{"compound": "Ba4SbTe2I", "space_group": "P2", "method": "PBEsol+D3(BJ)", "remark": "doubtful: it includes the strain energy of another functional's geometry", "relative energy vs. I4/mmm ordering [meV per atom]": -1.337}